Computed values

r2SCAN+rVV10 run on Sr2InGeTe5 (space group Cmc21) finished: formation energy per atom = -0.98 eV/atom
LDA run on C7H6N4Te (space group P-1) (remark: doubtful: it includes the strain energy of another functional's geometry) finished: formation energy per atom = 0.07 eV/atom
TM run on SnHg2Zn3S6 (space group C2) (remark: doubtful: it includes the strain energy of another functional's geometry) finished: formation energy per atom = -0.39 eV/atom
HSE06 run on Al27Sb26N (space group P1) finished: formation energy per atom = -0.28 eV/atom